## GdFeCo₂B₂ (Cmmm)
r²SCAN results
shear modulus: 117.3 GPa
Young's modulus: 289 GPa

## TaBO4 (I41/amd)
r²SCAN results
shear modulus: 171 GPa
Young's modulus: 432 GPa

## Li₂Si₅B₅₀O₁₈ (P1)
r²SCAN+rVV10 results
shear modulus: 92 GPa
Young's modulus: 221 GPa

## CoNiSi (P6̄2m)
PBE results
shear modulus: 57.9 GPa
Young's modulus: 158 GPa

## EuCr₂Si₂ (I4/mmm)
r²SCAN results
shear modulus: 61.8 GPa
Young's modulus: 148 GPa

## RbSc₂F₇ (I4/mmm)
r²SCAN+rVV10 results
shear modulus: 31 GPa
Young's modulus: 82 GPa

## SrIr2Ga2 (I4/mmm)
r²SCAN results
shear modulus: 40 GPa
Young's modulus: 107 GPa

## Tl4Ge3Te8 (C2)
r²SCAN+rVV10 results
shear modulus: 11 GPa
Young's modulus: 29 GPa

## SrMg2Pd (Cmcm)
r²SCAN results
shear modulus: 18 GPa
Young's modulus: 47 GPa

## Os₂VGa (Fm3̄m)
r²SCAN results
shear modulus: 144 GPa
Young's modulus: 371 GPa

## half-Heusler LiMgBi
r²SCAN+rVV10 results
shear modulus: 26 GPa
Young's modulus: 62 GPa

## BaHfN₂ (P4/nmm)
r²SCAN results
shear modulus: 45 GPa
Young's modulus: 119 GPa

## NiCuZn3Sb3 (P3m1)
r²SCAN results
shear modulus: 22 GPa
Young's modulus: 61 GPa

## orthorhombic cupric telluride
r²SCAN+rVV10 results
shear modulus: 16 GPa
Young's modulus: 41 GPa

## Mn₁₆O₃₁ (Cm)
r²SCAN+U results
shear modulus: 68 GPa
Young's modulus: 171 GPa

## LaScIr₄ (F4̄3m)
r²SCAN results
shear modulus: 61 GPa
Young's modulus: 167 GPa

## TmPd₄In₃ (R3̄m)
PBE results
shear modulus: 28.2 GPa
Young's modulus: 78 GPa

## LaRhAl₄Si₂ (P4/mmm)
r²SCAN results
shear modulus: 57 GPa
Young's modulus: 144 GPa

## MgBeSi₂N₄ (I4̄)
PBE results
shear modulus: 123 GPa
Young's modulus: 305 GPa

## ZnBe4S5 (I-4)
r²SCAN results
shear modulus: 61 GPa
Young's modulus: 150 GPa

## KCdAs (P6₃/mmc)
r²SCAN+rVV10 results
shear modulus: 21 GPa
Young's modulus: 52 GPa

## Tm₃Au₄ (R3̄)
PBE results
shear modulus: 30.3 GPa
Young's modulus: 82 GPa

## Ce₃ThO₈ (Cmmm)
r²SCAN results
shear modulus: 81 GPa
Young's modulus: 213 GPa

## La₂Pt₂In (P4/mbm)
r²SCAN results
shear modulus: 31 GPa
Young's modulus: 83 GPa

## A15 Nb₃Ir
r²SCAN results
shear modulus: 111 GPa
Young's modulus: 287 GPa

## Sc₂Ti₃C₅ (C2/m)
PBE results
shear modulus: 130.4 GPa
Young's modulus: 323 GPa

## η-TiNi₃ (P6₃/mmc)
r²SCAN results
shear modulus: 107 GPa
Young's modulus: 276 GPa

## ScPtBe (P6₃/mmc), ISPIN = 1
r²SCAN results
shear modulus: 31 GPa
Young's modulus: 86 GPa

## ZrSi₂N₄ (Imma)
PBE results
shear modulus: 136 GPa
Young's modulus: 342 GPa

## CuZn (Cmmm)
r²SCAN results
shear modulus: 41 GPa
Young's modulus: 113 GPa
lab value: CuZn (Pm-3m): shear modulus 36.9 GPa (298 K, Hill average of single-crystal elastic constants, ultrasonic); CuZn (bcc): Young's modulus 98.067 GPa (polycrystal)

## LuCo₂B₂ (I4/mmm)
r²SCAN results
shear modulus: 127 GPa
Young's modulus: 299 GPa

## LiTaO₃ (lithium metatantalate) (Pnma)
r²SCAN results
shear modulus: 77.1 GPa
Young's modulus: 179 GPa
lab value: LiTaO3 (R3c): Young's modulus 200 GPa (approximate value); LiTaO3 (trigonal, R3c): shear modulus 92.02 GPa (298 K, Hill average of single-crystal elastic constants)